{"compound": "VPd6Au3", "space_group": "P21/m", "method": "r2SCAN meta-GGA", "energy above hull [meV/atom]": 13, "cohesive energy [eV/atom]": 4.13, "states at Fermi level [per eV per atom]": 0.64, "unenhanced Sommerfeld coefficient [mJ/(mol K²)]": 15.1, "density [g/cm³]": 13.67, "formation energy with spin-orbit coupling [eV/atom]": -0.177}
{"compound": "Mg14NbSn", "space_group": "Amm2", "method": "r2SCAN meta-GGA", "energy above hull [meV/atom]": 83, "cohesive energy [eV/atom]": 2.07, "states at Fermi level [per eV per atom]": 0.39, "unenhanced Sommerfeld coefficient [mJ/(mol K²)]": 14.9, "density [g/cm³]": 2.62, "formation energy with spin-orbit coupling [eV/atom]": 0.032}
{"compound": "BCaPd2", "space_group": "P6222, hexagonal", "method": "r2SCAN meta-GGA", "energy above hull [meV/atom]": 77, "cohesive energy [eV/atom]": 4.69, "states at Fermi level [per eV per atom]": 0.49, "unenhanced Sommerfeld coefficient [mJ/(mol K²)]": 4.64, "density [g/cm³]": 6.75}
{"compound": "Au2Pd2Zn7", "space_group": "C2/m, monoclinic", "method": "r2SCAN meta-GGA", "energy above hull [meV/atom]": 94, "cohesive energy [eV/atom]": 2.55, "states at Fermi level [per eV per atom]": 0.26, "unenhanced Sommerfeld coefficient [mJ/(mol K²)]": 6.7, "density [g/cm³]": 10.34, "formation energy with spin-orbit coupling [eV/atom]": -0.252}